Computed values

1. Sr3Pd2Sb4 (C2/m, No. 12): r²SCAN+rVV10 Vzz(Pd) 3.52 ×10²¹ V/m², ηQ(Pd) 0.27, Pd NQCC (absolute value) 56.1 MHz, position of the highest-frequency peak in the palladium NQR spectrum 16.6 MHz